First-principles data

PBE gives PdAu3In in No. 156 a volume of the unit cell (Z = 1) of 102.4 Å³.
r2SCAN gives Nb4CrSi3 in No. 140 a volume of the unit cell of 489.9 Å³, a number of atoms in the cell of 32 and a volume per atom of 15.31 Å³.
r2SCAN gives ScPd4Ag3 in No. 139 a volume of the unit cell of 259.5 Å³, a number of formula units Z of 2 and a volume per atom of 16.22 Å³.
r²SCAN+rVV10 predicts that ZrNbFe2Ru2Sn2 in P-4m2 has a volume of the unit cell of 126.5 Å³, a number of formula units Z of 1 and a volume per atom of 15.81 Å³.